DFT results

With r2SCAN, we obtain for MnRh$_5$Ir$_2$ (I4/mmm, No. 139) an interband ε2 (0.5 eV) of 228, an interband ε2 (0.75 eV) of 153, an interband ε2 (1 eV) of 94, an interband ε2 (1.25 eV) of 61, an interband ε2 (1.5 eV) of 50 and an interband ε2 (2 eV) of 37. With r2SCAN, we obtain for Ni$_3$B (Pnma, No. 62) an interband ε2 (0.5 eV) of 105, an interband ε2 (0.75 eV) of 75, an interband ε2 (1 eV) of 51, an interband ε2 (1.25 eV) of 35, an interband ε2 (1.5 eV) of 26 and an interband ε2 (2 eV) of 19. With r2SCAN, we obtain for Nb$_5$Zn (Cmmm, No. 65) an interband ε2 (0.5 eV) of 109, an interband ε2 (0.75 eV) of 68, an interband ε2 (1 eV) of 50, an interband ε2 (1.25 eV) of 37, an interband ε2 (1.5 eV) of 37 and an interband ε2 (2 eV) of 27. Calculations on Rh2CuZn6 (C2/m) with r2SCAN yield an interband ε2 (3 eV) of 12 and an interband ε2 (5 eV) of 8.2. Calculations on Ti$_2$Ni$_2$Sn (P4$_2$/mnm, No. 136) with r2SCAN yield an interband ε2 (3 eV) of 18 and an interband ε2 (5 eV) of 9.9. With r2SCAN, we obtain for Ag$_2$Ga$_3$ (C2/c, No. 15) an interband ε2 (0.5 eV) of 109, an interband ε2 (0.75 eV) of 84, an interband ε2 (1 eV) of 59, an interband ε2 (1.25 eV) of 53, an interband ε2 (1.5 eV) of 44 and an interband ε2 (2 eV) of 25. Calculations on La$_5$Ni$_5$Cu$_2$ (C2/m, No. 12) with r2SCAN yield an interband ε2 (3 eV) of 15 and an interband ε2 (5 eV) of 6.2. Calculations on TaNi$_4$Zn$_3$ (P4/mmm, No. 123) with r2SCAN yield an interband ε2 (0.5 eV) of 87, an interband ε2 (0.75 eV) of 46, an interband ε2 (1 eV) of 32, an interband ε2 (1.25 eV) of 27, an interband ε2 (1.5 eV) of 24 and an interband ε2 (2 eV) of 16. Calculations on CaPd$_2$In$_2$ (P4/nmm, No. 129) with r2SCAN yield an interband ε2 (3 eV) of 5.2 and an interband ε2 (5 eV) of 5.2. Calculations on Ca$_3$PdSn$_3$Bi$_2$ (P$\bar{6}$2m, No. 189) with r2SCAN+rVV10 yield an interband ε2 (0.5 eV) of 61, an interband ε2 (0.75 eV) of 30, an interband ε2 (1 eV) of 21, an interband ε2 (1.25 eV) of 14, an interband ε2 (1.5 eV) of 15 and an interband ε2 (2 eV) of 16. With r2SCAN, we obtain for Ca$_2$Rh$_2$O$_7$ (Fd$\bar{3}$m, No. 227) an interband ε2 (0.5 eV) of 37, an interband ε2 (0.75 eV) of 16, an interband ε2 (1 eV) of 11, an interband ε2 (1.25 eV) of 8.7, an interband ε2 (1.5 eV) of 4.6 and an interband ε2 (2 eV) of 2.5. With r2SCAN, we obtain for La$_2$Au$_7$Al$_{12}$ (P$\bar{3}$, No. 147) an interband ε2 (3 eV) of 15 and an interband ε2 (5 eV) of 5.8.